Calculated properties

Compound	Space group	Method	Result
SrScFeMnO6	R3	DFT-PBE	unit cell volume (hexagonal axes) 342.1 Å³; number of atoms in the cell 30
YAsGa4Al2N8	I-4m2	DFT-PBE	unit cell volume 409.1 Å³; number of atoms in the cell 32
AgSc3CdMg	I4/mmm	DFT-r2SCAN	unit cell volume 515.9 Å³; number of atoms in the cell 24
CuPt-ordered GaInSb2	-	MACE-MPA-0 (machine-learned potential)	unit cell volume (hexagonal axes) 395.6 Å³; number of formula units Z 3; volume per atom 32.97 Å³
Al6AgPtRu2	Amm2	PET-OMat-S (machine-learned potential)	unit cell volume 292.0 Å³; number of atoms in the cell 20; volume per atom 14.60 Å³
Al2Cu3Co3	R-3m	SevenNet-l3i5 (machine-learned potential)	unit cell volume (hexagonal axes, Z = 3) 282.9 Å³
Mo5B6	Cmmm	DFT-r2SCAN	unit cell volume 216.7 Å³; number of formula units Z 2
Si8C7Ge	Pm	DFT-PBEsol	unit cell volume 182.5 Å³; number of formula units Z 1